{"formula": "stishovite (silica)", "sg": "P4_2/mnm", "xc": "WC", "cell volume (Z = 2) [Å³]": 47.46, "volume per atom [Å³]": 7.910}